compound, symmetry, theory, electronic specific heat coefficient [mJ/(mol K²)]
inverse perovskite Ti3InN, -, PBEsol+DMFT, 14.820
intermetallic Ta5Co, C2/m, PBEsol+DMFT, 10.938